According to SevenNet-0 (machine-learned potential), MgAg8In2 (space group C2/m, #12) has a cell volume V (22 atoms) of 417.0 Å³.

At the PBEsol+SOC level, Ga3AlP4 (space group P-43m, #215) shows a volume of the conventional unit cell of 161.5 Å³ and a number of formula units Z of 1.

At the r2SCAN level, CdBeSiO4 (space group I-4) shows a unit cell volume of 157.9 Å³ and a number of atoms in the cell of 14.

At the r2SCAN+rVV10 level, Mn2Ga2S5 (space group P-3m1) shows a conventional cell volume (Z = 1) of 177.7 Å³ and a volume per atom of 19.74 Å³.

At the PBEsol level, GaAlSb2 (space group P2/m) shows a cell volume of 235.3 Å³, a number of formula units Z of 2 and a volume per atom of 29.41 Å³.

At the PBEsol level, ZrPdNiGa (space group F-43m, #216) shows a unit cell volume (Z = 4) of 240.5 Å³.

At the PBEsol level, SnZnSeTe (space group Pm, #6) shows a unit cell volume of 112.3 Å³ and a number of formula units Z of 1.

According to r2SCAN+D3(BJ), BaIrAlO6 (space group P312) has a conventional cell volume of 126.2 Å³ and a number of formula units Z of 1.